r²SCAN run on Sn2VNb4Si (I4/mcm, #140) finished: total spin moment = 0.00 μB per formula unit